DFT results

crystal, space group, functional, result
orthorhombic Zn2HfO4, Pnnm, DFT-r2SCAN, cell volume V (14 atoms) 166.9 Å³
Sr2HfZrO6, Fm-3m, DFT-PBEsol, cell volume 557.5 Å³; number of formula units Z 4
orthorhombic LaYPd2In4, Amm2, MACE-MPA-0 (machine-learned potential), cell volume 373.5 Å³; number of formula units Z 2
tetragonal Li2CuPS4, I-4, PET-OMAD-S+D3(BJ) (machine-learned potential), volume of the unit cell (16 atoms) 278.6 Å³